DFT results

| Crystal | Symmetry | System | Theory | Remark | Result | lab value |
|---|---|---|---|---|---|---|
| Cl2Mn2S | P-3m1 | - | hybrid DFT (HSE06) | - | calculated lowest direct bandgap 4.21 eV | - |
| chalcopyrite silver aluminum diselenide | - | on the r2SCAN structure | HLE17 | - | calculated lowest direct bandgap 2.14 eV | band gap = 2.55 eV (chalcopyrite) |
| kieserite-type NiSeO4·H2O | - | - | r2SCAN+U | - | calculated lowest direct bandgap 3.87 eV | - |
| Li2CeVO4 | I-4m2 | - | hybrid DFT (HSE06) | - | calculated lowest direct bandgap 2.10 eV | - |
| GeSi | P21 | - | hybrid DFT (HSE06) | - | calculated lowest direct bandgap 1.12 eV; calculated SOC-corrected band gap 0.94 eV; D_calc 3.91 g cm⁻³; energy above the convex hull of competing phases 12 meV per atom | Si0.5Ge0.5 (alloy, amorphous): optical gap = 1.45 eV (film, hydrogenated a-Si,Ge:H, about 50 at.% Ge, glow discharge, Tauc plot) |
| CDyN2O2Tm | P3m1 | - | hybrid DFT (HSE06) | 4f levels left out | calculated lowest direct bandgap 5.23 eV | - |
| AlB2MnNi8O14 | Pm | - | hybrid DFT (HSE06) | - | calculated lowest direct bandgap 1.22 eV; D_calc 5.55 g cm⁻³; energy above the convex hull of competing phases 42 meV per atom | - |
| GaInSSe3Zn | P1 | - | r2SCAN+rVV10 | - | calculated lowest direct bandgap 1.90 eV | - |
| AgBaP | P63/mmc | - | hybrid DFT (HSE06) | - | calculated lowest direct bandgap 1.10 eV | - |
| BrIrS2 | R-3m | - | DFT (r2SCAN) | - | calculated lowest direct bandgap 1.40 eV; calculated SOC-corrected band gap 0.90 eV | - |
| Ba2NbNpO6 | C2/m | - | hybrid DFT (HSE06) | - | calculated lowest direct bandgap 0.85 eV | - |
| Br3CdIn | Pnma | - | r2SCAN+rVV10 | - | calculated lowest direct bandgap 2.45 eV | - |